According to GGA-PBEsol, TaWAs₂ (Amm2, #38) has a cell volume V of 387.2 Å³ and a number of atoms in the cell of 24.
At the r²SCAN level, Tl₂Sb₂O(PO₄)₂ (C2/c, #15) shows a cell volume V of 1102 Å³ and a number of atoms in the cell of 60.
At the HSE level, LiSc₂Ti₂N₅ (P1̄, #2) shows a unit cell volume (20 atoms) of 202.8 Å³.
According to rSCAN, Sc₃LaB (Pm3̄m, #221) has a volume of the unit cell of 115.6 Å³, a number of formula units Z of 1 and a volume per atom of 23.12 Å³.